- tetragonal Au₄Sn₂GeBi (space group I4/mmm): r²SCAN main component Vzz of the EFG tensor at Sn -2.84 ×10²¹ V/m², asymmetry parameter of the electric field gradient at Sn 0.00, main component Vzz of the EFG tensor at Ge -8.80 ×10²¹ V/m², asymmetry parameter of the electric field gradient at Ge 0.00, absolute value of eQV_zz/h at the germanium nucleus 41.7 MHz, max. NQR freq. (Ge) 6.95 MHz
- hexagonal Pt₂B (space group P6₃/mmc): r²SCAN density ρ 17.35 g/cm³, mean nearest-neighbor separation 2.184 angstrom, cell parameter a 2.931 angstrom, c-axis lattice parameter 10.32 angstrom, minimum Pt–neighbor distance d_min 2.184 angstrom
- Sc4InN5 (space group I4/m): PET-OMat-S (machine-learned potential) (remark: without LO-TO splitting) highest optical phonon frequency at Γ 537 cm-1
- Li3LuSb2 (space group P-3m1): HSE06 calculated band gap Eg 0.19 eV
- rhombohedral CuGeO₃ (022̄1) (space group R3̄), outermost layer Cu, subsurface O (out of CuO₂), O (out of GeO₂), O (out of GeO), Ge (out of GeO), GeO (out of GeO₂), O, CuO (out of CuO₂), Cu, O, O and GeO: r²SCAN E − E_VBM of occupied surface states 0.16 eV, surface LUMO depth below the bulk conduction band minimum 1.15 eV, mean tensile surface stress (τ11 + τ22)/2 0.2 N/m
- monoclinic Ce₂Ni₅B₄ (space group C2/m): r²SCAN N_5d(EF) of Ce in states/(eV·Ce atom) 0.41, N_4f(EF) of Ce in states/(eV·Ce atom) 1.66, N_3d(EF) of Ni in states/(eV·Ni atom) 0.45, N_2p(EF) of B in states/(eV·B atom) 0.18
- PtCuAg2 (space group Pmm2): r²SCAN imaginary part of the interband dielectric function at 3 eV 9.6, imaginary part of the interband dielectric function at 5 eV 4.8
- RbNaMgP2O7 (space group Pna21): r²SCAN formation enthalpy -2.62 eV atom⁻¹
- orthorhombic Ge₂Te₃ (space group Pnma): r²SCAN+rVV10 formation enthalpy 0.00 eV atom⁻¹
- triclinic ScNb₂O₆ (space group P1̄): r²SCAN mean density of states in a window of roughly ±0.4 eV centred on EF 0.387 states/eV per atom, total energy with respect to the P21/c-ordered phase 8.076 meV atom⁻¹
- amorphous As39Ge19S42: r²SCAN+rVV10 (remark: a learned potential made the glass) density ρ 3.619 g/cm³, elastic modulus 24.798 GPa, mean coordination number (MCN) 2.767, average nearest-neighbor bond length 2.347 angstrom, formation energy per atom -0.100 eV atom⁻¹
- orthorhombic FeNi₂B (space group Pnma), +1.5% biaxial strain in the (001) plane, other dimensions held: SevenNet-0 (machine-learned potential) energy relative to the unstrained structure 5.120 meV atom⁻¹, ⟨σ∥⟩ (tension positive) 5.498 GPa